DFT results

We ran HSE06 on Hg2Cd4S3Se3 (P3m1) and found that its unit-cell volume (Z = 1) is 329.1 Å³ and its volume per atom is 27.43 Å³. When Mn1 N1 (#139) is calculated with PET-OMat-S (machine-learned potential), the unit-cell volume is 33.53 Å³ and the number of atoms in the cell is 4. We ran PBEsol on Ba1 Li4 Sb2 (#166) and found that its unit-cell volume (hexagonal axes, Z = 3) is 506.2 Å³. We ran PBE on Cd1 Hg2 Se3 (#156) and found that its unit-cell volume (6 atoms) is 183.0 Å³.